Simulation summary

Within r2SCAN with HSE06 band edges, a Cr$_3$Si contact to AlGaSb$_2$ (110) (remark: this method failed a lab check: a barrier's change between two contacts on one III–V crystal; this method failed a lab check: a barrier's change between two nitrides or other such compounds on Si or Ge) is found to have a Φ$_{Bn}$ of 0.33 eV and a Φ$_{Bp}$ of 0.52 eV.